Calculated properties

Formula & Symmetry & System & Method & Remark & Result \\
\hline
Pt12Sc3Ti & P4/mmm, #123 & - & r2SCAN & - & Vzz at the Ti nucleus -0.50 ×10²¹ V/m²; EFG asymmetry parameter η at the Ti site 0.00; abs(CQ) for Ti 2.98 MHz; position of the highest-frequency peak in the titanium NQR spectrum 0.640 MHz \\
NaPu2F8 & P-1 & - & r2SCAN & - & magnetic moment 0.82 μB per atom \\
B2O16PdS4 & P-1, #2 & - & r2SCAN+rVV10 & - & formation energy per atom -1.50 eV/atom \\
Be3CdTe6Zn2 & P3m1, #156 & - & r2SCAN & - & electron band mass 0.34 m_0 \\
Br8CaNa2Pu & P2/m, #10 & - & r2SCAN+rVV10 & - & effective density of states for holes at room temperature 4.5e+20 cm⁻³; energy separation to the next valence band of the same spin 0.17 eV; energy separation between the spin-up and spin-down valence-band maxima 0.02 eV \\
Ni5Cu3Zn3 & P1 & - & r2SCAN & - & Im ε_inter at ħω = 0.5 eV 85; Im ε_inter at ħω = 0.75 eV 48; Im ε_inter at ħω = 1 eV 35; Im ε_inter at ħω = 1.25 eV 28; Im ε_inter at ħω = 1.5 eV 23; Im ε_inter at ħω = 2 eV 17 \\
AlBa2Ge4Mg3 & P-4m2, #115 & - & r2SCAN & - & intensity reflection coefficient at 450 nm 54 %; intensity reflection coefficient at 550 nm 44 %; intensity reflection coefficient at 633 nm 42 %; intensity reflection coefficient at 650 nm 42 % \\
Na6NpO6 & R-3, #148 & - & r2SCAN & - & calculated smallest direct band-gap energy Eg,dir 2.27 eV; calculated energy gap including spin-orbit interaction 1.94 eV \\
Bi4La5Te & Immm, #71 & - & r2SCAN+rVV10 & metallic, and in good metals electrons carry most of the heat & Pugh ratio (K/G) 1.77; longitudinal acoustic velocity 3.54 km s⁻¹; shear wave velocity 2.01 km s⁻¹; vm 2.23 km s⁻¹; θD 202 K; minimum lattice thermal conductivity κ_min 0.39 W m⁻¹ K⁻¹ \\
SrMg30FeO32 & P4/mmm & - & HSE06 & - & calculated band-gap energy 3.55 eV \\
Pb4SSe2Te & R3m & at 1.5 GPa & PET-OMAD-S (machine-learned potential) & - & lowest optical phonon frequency at Γ (imaginary shown as negative) 39.04 1/cm \\
ordered Mg0.5Cd0.5Te & P-4m2, #115 & Te-on-Cd antisite (Te_Cd), in the growth regime where the defect forms most readily & r2SCAN+rVV10 with HSE06 band edges & further charges may be stable & ΔHf (EF = E_VBM + Eg/2) 1.64 eV \\
AsCdCl6Tl & P312, #149 & - & HSE06 & - & calculated smallest direct band-gap energy Eg,dir 3.92 eV; calculated energy gap including spin-orbit interaction 3.51 eV; calculated smallest same-k valence-to-conduction gap with SOC 3.84 eV \\
Ag2H6IrNa & Fm-3m, #225 & - & r2SCAN & - & mean electronic dielectric constant ε∞ 5.189; isotropically averaged refractive index n(λ → ∞) 2.278; birefringence (ne − no) 0.000 \\
NaS7SiY3 & P6_3, #173 & - & r2SCAN & - & rms vibrational amplitude of sodium along a single axis at T = 298 K 0.094 angstrom; rms vibrational amplitude of yttrium along a single axis at T = 298 K 0.090 angstrom; rms vibrational amplitude of silicon along a single axis at T = 298 K 0.080 angstrom; rms vibrational amplitude of sulfur along a single axis at T = 298 K 0.087 angstrom \\
Ca2YZn6 & P6/mmm, #191 & - & r2SCAN & - & average Bader volume of Ca 14.2 Å^3; average Bader volume of Y 17.2 Å^3; average Bader volume of Zn 23.7 Å^3 \\
Br2FPZn3 & Pm, #6 & - & r2SCAN+rVV10 shifted to the HSE06 gap & - & long-wavelength index of refraction 2.02; optical dielectric constant 4.06; index of refraction at 589 nm 2.10; optical birefringence (λ → ∞) 0.125; Δn(589 nm) 0.151; Abbe's number 15 \\
LaNi2ScSn2 & P-3m1, #164 & pressure: 1 GPa & r2SCAN & without LO-TO splitting & top zone-centre optical mode 232 1/cm \\
L12 lanthanum tristannide & - & - & r2SCAN+rVV10 & - & magnetic moment 0.00 μB per atom \\
thallium(I) hexafluorophosphate (TlPF6) & R-3, #148 & - & r2SCAN & - & mh* (ab plane) 7.0 m_0; c-axis hole effective mass 1.7 m_0 \\
AlFeIrNb & F-43m, #216 & - & r2SCAN & - & cell volume per atom 14.4 Å3/atom \\
tungsten digermanide (WGe2) & I4/mmm, #139 & - & r2SCAN + SOC & The undoped crystal's own electrons and holes change the coefficient by 10 μV/K or more up to 10²¹ per cm³ at 300 K, up to 10²¹ at 600 K and up to 10²¹ at 900 K, and the second set's often at heavier doping and lower temperature too. Those values, of which some even have their sign reversed, hang on the overlap, and on giving electrons and holes the same relaxation time. HSE06 gives these bands no gap & undoped electrical conductivity over relaxation time at room temperature 160 ×10¹⁸ per Ω m s; undoped electrical conductivity over relaxation time at 600 K 180 ×10¹⁸ per Ω m s; undoped electrical conductivity over relaxation time at 900 K 200 ×10¹⁸ per Ω m s \\
CuGeSe7Y3 & P6_3, #173 & Zr at the Y position (Zr_Y) & r2SCAN with HSE06 band edges & - & PL FWHM (300 K, hole capture, initial charge 0) 0.27 eV \\
Cu3NbSSe3 & R3m, #160 & T = 300 K & r2SCAN & - & cubic anharmonicity of the forces at classical thermal amplitudes as a percentage of the harmonic term 18; four-phonon share of heat-carrying phonon scattering in per cent 12; off-diagonal contribution to lattice thermal conductivity in percent 1 \\